DFT results

| Formula | Space group | Functional | Unscreened plasma frequency [eV] | r.m.s. Fermi speed [×10⁵ m/s] | Bulk resistivity × electron mean free path [×10⁻¹⁶ Ω m²] | Smallest intraband plasma frequency [eV] | Largest principal value of ω_p [eV] | Resistivity–mean free path product along the best axis [×10⁻¹⁶ Ω m²] |
|---|---|---|---|---|---|---|---|---|
| LiTbGe | P-62m | DFT-r2SCAN | 0.76 | 3.68 | 368 | 0.50 | 1.10 | 204 |
| ScMgRhIn3 | Pmma | DFT-r2SCAN | 3.35 | 5.69 | 26.0 | 2.87 | 4.03 | 18.3 |
| Ca2Ag4Ga5 | Immm | DFT-r2SCAN | 4.27 | 6.62 | 20.0 | 2.97 | 5.22 | 13.8 |
| Ti4RuS8 | C2/m | DFT-r2SCAN | 2.17 | 2.80 | 30.8 | 1.47 | 2.67 | 21.2 |
| Ba6Rh2Te | P-31m | DFT-r2SCAN | 1.68 | 2.80 | 52.1 | 1.58 | 1.87 | 38.7 |
| Mg2Ni7P4 | Pmn2_1 | DFT-r2SCAN | 2.36 | 2.30 | 22.0 | 1.83 | 2.96 | 14.4 |
| WRh8 | I4/mmm | DFT-r2SCAN | 5.21 | 3.74 | 7.70 | 4.99 | 5.63 | 6.43 |
| Sc2Ta3Ge4 | P2_1/c | DFT-r2SCAN | 2.61 | 3.44 | 26.1 | 2.42 | 2.82 | 22.4 |
| ScNiRu | Imma | DFT-r2SCAN | 3.92 | 3.19 | 11.4 | 2.94 | 5.02 | 7.59 |
| CaZrPt2As2 | P6_3/mmc | DFT-r2SCAN | 3.14 | 4.44 | 23.7 | 3.06 | 3.28 | 20.4 |
| V2RuIr5 | Amm2 | DFT-r2SCAN | 4.52 | 4.79 | 12.5 | 4.39 | 4.68 | 12.3 |
| Sc3Ni4Sn4 | Immm | DFT-r2SCAN | 3.24 | 3.55 | 18.3 | 1.71 | 4.49 | 10.6 |